First-principles data

At the r²SCAN+rVV10 level, Sn2SSeTe2 (space group P3m1) shows a unit cell volume of 170.6 Å³ and a number of formula units Z of 1.
According to r²SCAN, Nb₂Si₂CGe₃ (space group Cmm2) has a unit-cell volume of 279.3 Å³, a number of atoms in the cell of 16 and a volume per atom of 17.46 Å³.
According to r²SCAN+rVV10, Fr₂PoCl₆ (space group Fm3̄m) has a cell volume V of 1184 Å³ and a number of formula units Z of 4.
According to r²SCAN, Dy₂O₆S (space group C2/c) has a cell volume V of 420.5 Å³, a number of formula units Z of 4 and a volume per atom of 11.68 Å³.
According to MACE-MPA-0 (machine-learned potential), Al₄CoNd (space group Pmma) has a volume of the conventional unit cell (12 atoms) of 212.7 Å³.
At the r²SCAN level, Ti₂N₂O (space group I4/mmm) shows a volume of the unit cell of 141.8 Å³ and a number of atoms in the cell of 10.
According to r²SCAN+U, MoVLiCl₆ (space group P312) has a volume of the unit cell (9 atoms) of 206.9 Å³.
According to HISS, SrSi₄O₉ (space group C2) has a volume of the unit cell of 302.4 Å³, a number of atoms in the cell of 28 and a volume per atom of 10.80 Å³.
At the optB88-vdW level, zincblende AlN shows a volume of the unit cell (8 atoms) of 86.02 Å³.
According to r²SCAN+rVV10, Ni₇NbTe₃ (space group Cmcm) has a cell volume of 732.6 Å³ and a number of atoms in the cell of 44.
At the PBEsol level, Zn₂CdMgS₄ (space group P3m1) shows a cell volume V of 170.8 Å³ and a number of formula units Z of 1.
According to r²SCAN+U, NaFeF3 (space group Pnma) has a cell volume (Z = 4) of 242.4 Å³ and a volume per atom of 12.12 Å³.